Calculated properties

Crystal	Symmetry	Case	Theory	Remark	Result
KBr(100)/KHgF3(100) heterostructure	-	-	r2SCAN+rVV10 with HSE06 band edges	-	Ev(KBr) - Ev(KHgF3) -0.0240 eV; Ec(KBr) - Ec(KHgF3) 3.33 eV
orthorhombic Au6Sr2SiAs	Pmmn	-	r2SCAN	-	product of resistivity and electron mean free path along the least favourable axis 34.7 ×10⁻¹⁶ Ω m²
mullite-type Al2Ga2Bi2O9	-	for T = 600 K	r2SCAN	-	lattice contribution to the thermal conductivity along a within one grain of size 100 nm 2.1 W m⁻¹ K⁻¹; lattice thermal conductivity κL of an individual 100 nm crystallite along the b axis 2.3 W m⁻¹ K⁻¹; phonon thermal conductivity in the c direction inside one 100 nm grain 3.1 W m⁻¹ K⁻¹
monoclinic InSeBr	P21/c	-	HSE06	-	computed bandgap energy 2.66 eV
LaIrCu4	Cmmm	-	r2SCAN	-	Im ε_inter at ħω = 3 eV 12; Im ε_inter at ħω = 5 eV 6.1
rhombohedral mercury cadmium selenide (HgCd4Se5)	R3m	-	r2SCAN+rVV10	-	me* 0.07 m0
tetragonal YCeO2Te	I4mm	-	r2SCAN	-	Bader partial charge averaged over Ce sites 1.98 e; Bader partial charge averaged over Y sites 2.14 e; Bader partial charge averaged over O sites -1.39 e; Bader partial charge averaged over Te sites -1.34 e
YF3	P-3c1	(0001) surface, 6.9 Å film	SevenNet-l3i5 (machine-learned potential)	-	γ_surf 0.49 J/m^2
monoclinic AgSeF5	Cc	-	r2SCAN	-	refractive index for light polarized at θ = 47° from z and φ = 180° from x 1.532; nb 1.664; refractive index for light polarized at θ = 43° from z and φ = 0° from x 1.674
film of NdPt2(111) on La2SiO5(010)	-	-	r2SCAN+rVV10	this method failed a lab check: work of separation	work of separation 1.68 J/m^2
P21/c As2S3(010) on F-43m InP(110)	-	-	r2SCAN+rVV10	-	work of separation 0.38 J/m^2; shortest interatomic distance across the interface 2.89 Å; dipole potential step across the interface -0.31 eV
tetragonal intermetallic Sc2RuIn	P4/mmm	pressure: 1.5 GPa	PBEsol+DMFT	-	long-time d-shell moment in the paramagnet (maximum over sites) 0.000 μB; largest instantaneous d-shell magnetic moment 1.452 μB; quasiparticle mass enhancement factor m*/mb 1.030
CuAu5Sn4	I4	-	PBEsol	-	electronic density of states near the Fermi level (within about 0.2 eV) 0.426 states/eV per atom
film of BaNb7O9(001) on HfGe2(010)	-	-	r2SCAN+rVV10	-	work of separation 1.64 J/m^2; shortest interatomic distance across the interface 2.15 Å; ΔΦ (BaNb7O9 relative to HfGe2) -0.81 eV
trigonal barium strontium arsenide (BaSr2As2)	P-3m1	hydrogen interstitial (H_{i}), defect formation energy minimized over growth conditions	r2SCAN+rVV10 with HSE06 band edges	-	ΔHf (EF = E_VBM + Eg/2) 1.22 eV
orthorhombic cesium plutonium fluoride (CsPu2F7)	Cmmm	-	r2SCAN	-	energy above hull (E_hull) 50 meV/atom; atomisation energy per atom 5.22 eV atom⁻¹; crystal density 6.14 g/cm^3; SOC-corrected formation energy -3.866 eV atom⁻¹